First-principles data

Formula; Symmetry; Theory; Remark; Result
orthorhombic ZrRuAl2; Cmcm; PBEsol+DMFT; -; electronic heat capacity coefficient γ 9.256 mJ/(mol K²)
tetragonal ScNi2Al5; I4/mmm; r²SCAN; -; "energy above hull 33 meV/atom; cohesive energy 4.48 eV/atom; states at Fermi level 0.37 per eV per atom; unenhanced Sommerfeld coefficient 6.88 mJ/(mol K²); density 4.25 g/cm³"
non-crystalline B–C–H (10 at.% B, 75 at.% C and 15 at.% H, ρ = 2.943 g/cm³); -; r2SCAN+rVV10; "a learned potential made the glass; the glass is under strong stress"; "vibrational entropy at 300 K 0.432 k_B per atom; zero-point energy 193 meV/atom"
TiMoN; P4/nmm; PBEsol+DMFT; -; electronic heat capacity coefficient γ 3.747 mJ/(mol K²)
cubic MgNbNi4; F-43m; r²SCAN; -; "energy above hull 51 meV/atom; cohesive energy 4.64 eV/atom; states at Fermi level 0.81 per eV per atom; unenhanced Sommerfeld coefficient 11.46 mJ/(mol K²); density 7.75 g/cm³"
monoclinic TiTa2VS8; P2/m; PBEsol+DMFT; -; electronic heat capacity coefficient γ 43.28 mJ/(mol K²)
orthorhombic WNi2Rh3; Cmmm; r²SCAN; -; "energy above hull 68 meV/atom; cohesive energy 5.72 eV/atom; states at Fermi level 0.78 per eV per atom; unenhanced Sommerfeld coefficient 10.98 mJ/(mol K²); density 12.93 g/cm³; formation energy with spin-orbit coupling -0.113 eV/atom"
NbSiBi; P4/nmm; PBEsol+DMFT; -; electronic heat capacity coefficient γ 2.412 mJ/(mol K²)
monoclinic MoCrAs4; Cm; PBEsol+DMFT; -; electronic heat capacity coefficient γ 9.258 mJ/(mol K²)
WFeRuZn; F-43m; r²SCAN; -; "energy above hull 150 meV/atom; cohesive energy 5.06 eV/atom; states at Fermi level 0.56 per eV per atom; unenhanced Sommerfeld coefficient 5.28 mJ/(mol K²); density 12.45 g/cm³; formation energy with spin-orbit coupling 0.051 eV/atom"
Ta4CrFe3; I4/mmm; PBEsol+DMFT; -; electronic heat capacity coefficient γ 42.192 mJ/(mol K²)
orthorhombic CaIrZn; Imma; r²SCAN; -; "energy above hull 24 meV/atom; cohesive energy 4.04 eV/atom; states at Fermi level 0.62 per eV per atom; unenhanced Sommerfeld coefficient 4.41 mJ/(mol K²); density 9.24 g/cm³; formation energy with spin-orbit coupling -0.476 eV/atom"
triclinic MnPd4Au2; P1; r²SCAN; -; "energy above hull 26 meV/atom; cohesive energy 4.03 eV/atom; states at Fermi level 0.41 per eV per atom; unenhanced Sommerfeld coefficient 6.72 mJ/(mol K²); density 13.26 g/cm³; formation energy with spin-orbit coupling -0.257 eV/atom"
Ba2Pt3AuGa4; P-4m2; r²SCAN; -; "energy above hull 42 meV/atom; cohesive energy 4.40 eV/atom; states at Fermi level 0.53 per eV per atom; unenhanced Sommerfeld coefficient 12.5 mJ/(mol K²); density 10.34 g/cm³; formation energy with spin-orbit coupling -0.788 eV/atom"
hexagonal Nb4AgSnC2; P-6m2; r²SCAN; -; "energy above hull 100 meV/atom; cohesive energy 6.25 eV/atom; states at Fermi level 0.54 per eV per atom; unenhanced Sommerfeld coefficient 10.24 mJ/(mol K²); density 8.31 g/cm³; formation energy with spin-orbit coupling -0.366 eV/atom"
non-crystalline C41N13O7Si39 (ρ = 2.547 g/cm³); -; r2SCAN+rVV10; a learned potential made the glass; "vibrational entropy at 300 K 1.31 k_B per atom; zero-point energy 108 meV/atom"
Ir3RuTe8; R-3; PBEsol+DMFT; -; electronic heat capacity coefficient γ 25.34 mJ/(mol K²)
orthorhombic HfAuSi; Cmcm; r²SCAN; -; "energy above hull 72 meV/atom; cohesive energy 5.35 eV/atom; states at Fermi level 0.36 per eV per atom; unenhanced Sommerfeld coefficient 2.58 mJ/(mol K²); density 13.06 g/cm³; formation energy with spin-orbit coupling -0.549 eV/atom"
orthorhombic Zr6AsS2; Pnnm; r²SCAN; -; "energy above hull 0.0 meV/atom; cohesive energy 5.97 eV/atom; states at Fermi level 0.65 per eV per atom; unenhanced Sommerfeld coefficient 13.86 mJ/(mol K²); density 6.59 g/cm³"
orthorhombic ZnTeO3; Pbca; r²SCAN; -; "vibrational entropy (50 K) 12.0 J/(mol K); vibrational entropy (100 K) 37.5 J/(mol K); vibrational entropy (200 K) 83.0 J/(mol K); vibrational entropy (298 K) 119.5 J/(mol K); vibrational entropy (600 K) 195.5 J/(mol K); vibrational entropy (1000 K) 256.0 J/(mol K)"
InAl(BO3)2; R-3; r2SCAN, harmonic, at constant volume; -; harmonic heat capacity at 298 K by r2SCAN 148 J/(mol K)
orthorhombic LiYbSb; Pnma; r²SCAN; -; "energy above hull 0.0 meV/atom; cohesive energy 3.10 eV/atom; states at Fermi level 0.26 per eV per atom; unenhanced Sommerfeld coefficient 1.86 mJ/(mol K²); density 7.06 g/cm³; formation energy with spin-orbit coupling -1.037 eV/atom"
monoclinic Ni6(P3O10)(P2O7)2; P21/m; r2SCAN+U; -; "energy above hull 29 meV/atom; states at Fermi level 0.27 per eV per atom; unenhanced Sommerfeld coefficient 23.7 mJ/(mol K²); density 3.82 g/cm³"
compound Au8Al3; -; r²SCAN; -; "volume change on forming from the elements -1.98 %; heat of formation -288.6 kJ/mol; energy above competing phases -2.1 kJ/mol; Young's modulus 98.100 GPa; bulk modulus 143.0 GPa; shear modulus 35.4 GPa"
trigonal MoPd3Si5; P3m1; PBEsol+DMFT; -; electronic heat capacity coefficient γ 10.872 mJ/(mol K²)
orthorhombic W2Rh3Ir3; Amm2; r²SCAN; -; "energy above hull 0.0 meV/atom; cohesive energy 7.04 eV/atom; states at Fermi level 0.63 per eV per atom; unenhanced Sommerfeld coefficient 12.00 mJ/(mol K²); density 18.26 g/cm³; formation energy with spin-orbit coupling -0.333 eV/atom"
rhombohedral KNi3(CO3)4; R32; r2SCAN+U; -; "energy above hull 62 meV/atom; states at Fermi level 0.26 per eV per atom; unenhanced Sommerfeld coefficient 12.0 mJ/(mol K²); density 3.66 g/cm³"
rhombohedral Ag6ReBr12; R-3; r2SCAN+rVV10; -; "energy above hull 25 meV/atom; cohesive energy 2.73 eV/atom; states at Fermi level 0.37 per eV per atom; unenhanced Sommerfeld coefficient 16.7 mJ/(mol K²); density 5.88 g/cm³; formation energy with spin-orbit coupling -0.371 eV/atom"
monoclinic Na3ThPu2Se6; C2/m; r2SCAN+rVV10; -; "energy above hull 8 meV/atom; cohesive energy 4.56 eV/atom; states at Fermi level 0.69 per eV per atom; unenhanced Sommerfeld coefficient 19.7 mJ/(mol K²); density 6.52 g/cm³; formation energy with spin-orbit coupling -1.757 eV/atom"
non-crystalline Si0.65Sr0.35O1.65; -; r2SCAN+rVV10; a learned potential made the glass; "vibrational entropy at 300 K 2.16 k_B per atom; zero-point energy 88.6 meV/atom"
Ag5Zn4Sn; P4/mmm; r²SCAN; -; "energy above hull 59 meV/atom; cohesive energy 2.33 eV/atom; states at Fermi level 0.26 per eV per atom; unenhanced Sommerfeld coefficient 6.2 mJ/(mol K²); density 9.06 g/cm³; formation energy with spin-orbit coupling 0.019 eV/atom"
hexagonal Ti4ZnSbN2; P-6m2; r²SCAN; -; "energy above hull 135 meV/atom; cohesive energy 5.14 eV/atom; states at Fermi level 0.67 per eV per atom; unenhanced Sommerfeld coefficient 12.72 mJ/(mol K²); density 6.13 g/cm³; formation energy with spin-orbit coupling -1.097 eV/atom"